Calculated properties

We ran r²SCAN+U on V3MoO6 (Ia-3) and found that its magnetisation μ₀M with spins free to rotate is 0.00 T and its energy of the FM state above the lowest magnetic order (collinear or noncollinear) is 17 meV per magnetic atom.